compound & symmetry & system & method & result \\
\hline
KAmN$_{4}$H$_{8}$ & C2/c, #15 & - & r2SCAN meta-GGA & effective electron mass at 9° to the c direction 3.1 m0; effective mass of electrons along the crystallographic b axis 15 m0; CB effective mass m$_{e}$* at 9° from the a* direction 18 m0 \\
hexagonal CuS & - & (11$\bar{2}$0) slab & r2SCAN meta-GGA & specific surface energy 0.48 J m⁻² \\
La2Au7Al12 & P-3 & - & r2SCAN meta-GGA & real relative permittivity (n² − k²) at 633 nm -2.6; imaginary permittivity ε″ at 633 nm 26 \\
33R-SiC & R3m, #160 & temp. 600 K & r2SCAN meta-GGA & 50% quantile of the κ$_{L}$-weighted phonon frequency distribution for a 100 nm grain size 293 1/cm; 90% quantile of the κ$_{L}$-weighted phonon frequency distribution for a 100 nm grain size 473 1/cm \\